1. Ti2V3Pd intermetallic (#166): TM volume of the unit cell (hexagonal axes) 268.4 Å³, number of atoms in the cell 18
2. Ca2CuSi2 (C2/m): r2SCAN volume of the unit cell (Z = 4) 408.0 Å³
3. SrPtSn2 intermetallic (#63): PET-MAD-S 1.6 (machine-learned potential) volume of the unit cell 421.9 Å³, number of atoms in the cell 16
4. LiMgH3 (lithium magnesium hydride) (#161): r2SCAN+D3(BJ) volume of the unit cell (hexagonal axes) 272.6 Å³, number of formula units Z 6
5. PdTe4 (palladium telluride) (#53): r2SCAN+rVV10 volume of the unit cell 281.1 Å³, number of formula units Z 2, volume per atom 28.11 Å³
6. Ra2MgH2S2 (#115): HSE06 volume of the unit cell (7 atoms) 167.9 Å³
7. W2RuSi3 (tungsten ruthenium silicide) (#4): r2SCAN volume of the unit cell 334.1 Å³, number of atoms in the cell 24
8. Ti6InGaN2 (P4/mmm): PBEsol volume of the unit cell 138.5 Å³, number of formula units Z 1, volume per atom 13.85 Å³
9. MgScHfS4 (Imma): r2SCAN volume of the unit cell (28 atoms) 598.4 Å³
10. BaPbCl4 (barium lead chloride) (#123): r2SCAN volume of the unit cell (6 atoms) 183.9 Å³
11. ScOCl (Pmmn): SevenNet-l3i5+D3(BJ) (machine-learned potential) volume of the unit cell (6 atoms) 112.3 Å³, volume per atom 18.72 Å³
12. VTi2W3 (P4/mmm): HSE06 volume of the unit cell 91.88 Å³, number of atoms in the cell 6